Calculated properties

| Formula | Space group | Theory | Spin magnetisation [T] |
|---|---|---|---|
| NiRh9Pt2 | P4/mmm | r2SCAN + SOC | 0.25 |
| Mn2Ni5Ge | Pbam, no. 55 | r2SCAN + SOC | 1.29 |